Computed values

Crystal & Symmetry & Method & Result \\
\hline
Pb4SnTe5 & I4/mmm & GFN1-xTB (tight binding) & unit cell volume (Z = 2) 583.5 Å³; volume per atom 29.17 Å³ \\
AuSiSb & R3m & r2SCAN meta-GGA & unit cell volume (hexagonal axes) 252.8 Å³; number of formula units Z 3; volume per atom 28.09 Å³ \\
sodium tetraselenoantimonate (Na3SbSe4) & I-42m & r2SCAN+SOC & unit cell volume (Z = 2) 525.4 Å³ \\
HfFeSi & Pnma & r2SCAN meta-GGA & unit cell volume 178.8 Å³; number of formula units Z 4 \\
Cu6BiSbSe8 & Amm2 & r2SCAN meta-GGA & unit cell volume 740.9 Å³; number of formula units Z 2 \\
BaPb3 & Pm-3m & DFT (PBEsol) & unit cell volume (Z = 1) 126.7 Å³ \\
monoclinic LaMn7O12 & - & r2SCAN+U & unit cell volume 420.4 Å³; number of atoms in the cell 40 \\
Ti2AlN & C2/m & SG4 & unit cell volume (8 atoms) 103.9 Å³ \\
ordered Ge0.75Sn0.25 & P3m1 & DFT (PBE) & unit cell volume 215.7 Å³; number of atoms in the cell 8 \\
hexagonal close-packed aluminium & - & MACE-MPA-0 (machine-learned potential) & unit cell volume (2 atoms) 32.92 Å³ \\
ordered InP0.25As0.25Sb0.5 & Amm2 & AM05 & unit cell volume 500.5 Å³; number of atoms in the cell 16 \\
Ta2Ru3In & P4/mmm & DFT (PBEsol) & unit cell volume 94.43 Å³; number of formula units Z 1 \\